Calculated properties

compound	symmetry	method	result
Hf3Pd4As4	Immm	r²SCAN	unit-cell volume (Z = 2) 378.2 Å³
EuSnN2	P3m1	MACE-MPA-0 (machine-learned potential)	unit-cell volume (Z = 1) 71.75 Å³
CuFeSc2O6	Ibca	r2SCAN+U	unit-cell volume (80 atoms) 885.6 Å³; volume per atom 11.07 Å³
GaV3O9	Cc	r2SCAN+U+rVV10	unit-cell volume 2242 Å³; number of formula units Z 12; volume per atom 14.37 Å³